{"compound": "CuMg14AlO16", "space_group": "Pmmm", "method": "r2SCAN+SOC", "remark": "The undoped crystal's own electrons and holes change the coefficient by 10 μV/K or more up to 10¹⁸ per cm³ at 900 K, and the second set's often at heavier doping and lower temperature too. Those values hang on the gap, and on giving electrons and holes the same relaxation time. r2SCAN usually makes a gap too narrow. HSE06 gives these bands a gap of 2.64 eV", "undoped a-axis Seebeck coefficient at 900 K [uV/K]": -377, "Seebeck coefficient S_b of the undoped material at 900 K [uV/K]": -737, "Seebeck coefficient along c at zero doping and T = 900 K [uV/K]": -740}
{"compound": "half-Heusler TiPdSn", "space_group": "F-43m", "method": "r2SCAN+SOC", "remark": "The undoped crystal's own electrons and holes change the coefficient by 10 μV/K or more up to 10¹⁹ per cm³ at 600 K and up to 10²⁰ at 900 K, and the second set's often at heavier doping and lower temperature too. Those values, of which some even have their sign reversed, hang on the gap, and on giving electrons and holes the same relaxation time. HSE06 gives these bands a gap of 0.71 eV", "Seebeck coefficient at zero doping and T = 300 K [uV/K]": -168, "Seebeck coefficient at zero doping and T = 600 K [uV/K]": -66, "Seebeck coefficient at zero doping and T = 900 K [uV/K]": -19}
{"compound": "BaAgAs", "space_group": "P63/mmc", "method": "HSE06+SOC", "undoped a-axis Seebeck coefficient at 600 K [uV/K]": 158, "undoped a-axis Seebeck coefficient at 900 K [uV/K]": 129, "Seebeck coefficient along c at zero doping and T = 300 K [uV/K]": -242, "Seebeck coefficient along c at zero doping and T = 600 K [uV/K]": 62, "Seebeck coefficient along c at zero doping and T = 900 K [uV/K]": 110}
{"compound": "BaYCuSeS2", "space_group": "Cmcm", "method": "r2SCAN+SOC", "undoped a-axis Seebeck coefficient at 900 K [uV/K]": -348, "Seebeck coefficient S_b of the undoped material at 900 K [uV/K]": -632}
{"compound": "Ca4Sb2S", "space_group": "I-42d", "method": "r2SCAN+SOC", "undoped a-axis Seebeck coefficient at 900 K [uV/K]": 636, "Seebeck coefficient along c at zero doping and T = 900 K [uV/K]": 17}
{"compound": "Na2PdSe2", "space_group": "Cmc21", "method": "r2SCAN+SOC", "remark": "The undoped crystal's own electrons and holes change the coefficient by 10 μV/K or more up to 10¹⁹ per cm³ at 900 K, and the second set's often at heavier doping and lower temperature too. Those values, of which some even have their sign reversed, hang on the gap, and on giving electrons and holes the same relaxation time. r2SCAN usually makes a gap too narrow. HSE06 gives these bands a gap of 1.54 eV", "Seebeck coefficient at zero doping and T = 600 K [uV/K]": -447, "Seebeck coefficient at zero doping and T = 900 K [uV/K]": -334}
{"compound": "defect chalcopyrite HgGa2Te4", "space_group": "I-4", "method": "r2SCAN+SOC", "remark": "The undoped crystal's own electrons and holes change the coefficient by 10 μV/K or more up to 10¹⁸ per cm³ at 900 K, and the second set's often at heavier doping and lower temperature too. Those values hang on the gap, and on giving electrons and holes the same relaxation time. r2SCAN usually makes a gap too narrow. HSE06 gives these bands a gap of 1.25 eV", "undoped a-axis Seebeck coefficient at 600 K [uV/K]": -393, "undoped a-axis Seebeck coefficient at 900 K [uV/K]": -312, "Seebeck coefficient along c at zero doping and T = 600 K [uV/K]": -403, "Seebeck coefficient along c at zero doping and T = 900 K [uV/K]": -258}
{"compound": "BaYCuTe3", "space_group": "Cmcm", "method": "r2SCAN+SOC", "remark": "The undoped crystal's own electrons and holes change the coefficient by 10 μV/K or more up to 10¹⁸ per cm³ at 600 K and up to 10¹⁹ at 900 K, and the second set's often at heavier doping and lower temperature too. Those values hang on the gap, and on giving electrons and holes the same relaxation time. r2SCAN usually makes a gap too narrow. HSE06 gives these bands a gap of 0.90 eV", "Seebeck coefficient along c at zero doping and T = 300 K [uV/K]": 354, "Seebeck coefficient along c at zero doping and T = 600 K [uV/K]": 190, "Seebeck coefficient along c at zero doping and T = 900 K [uV/K]": 142}
{"compound": "O1-NiO2", "space_group": "P-3m1", "method": "r2SCAN+U+SOC", "remark": "The undoped crystal's own electrons and holes change the coefficient by 10 μV/K or more up to 10¹⁸ per cm³ at 900 K, and the second set's often at heavier doping and lower temperature too. Those values hang on the gap, and on giving electrons and holes the same relaxation time. HSE06 gives these bands a gap of 2.48 eV", "Seebeck coefficient at zero doping and T = 900 K [uV/K]": -404}